At the DFT-HSE06 level, K2AgFeF6 (R-3) shows a theoretical energy band gap of 3.54 eV.